Formula & Space group & Theory & Result \\
\hline
GaScLi$_2$Se$_4$ & I$\bar{4}$ & r2SCAN+D3(BJ)-ATM & unit-cell volume 392.4 Å³; number of atoms in the cell 16 \\
tin diselenide & I4/mcm & DFT (PBE) & unit-cell volume 315.4 Å³; number of formula units Z 4 \\